Computed values

Compound & Space group & Functional & Result \\
\hline
platinum cadmium fluoride PtCdF$_{6}$ & R$\bar{3}$ & DFT-LDA & cell volume V (hexagonal axes, 24 atoms) 306.6 Å³; volume per atom 12.77 Å³ \\
cobalt gallium selenide CoGa$_{2}$Se$_{4}$ & I$\bar{4}$2m & DFT (PBEsol) & cell volume V (Z = 2) 319.1 Å³; volume per atom 22.79 Å³ \\
ZrVSiGe & Pmm2 & DFT (PBE) & cell volume V (Z = 1) 66.62 Å³; volume per atom 16.66 Å³ \\
tungsten telluride WTe$_{2}$ & R3m & r²SCAN+rVV10 & cell volume V (hexagonal axes, 9 atoms) 234.4 Å³ \\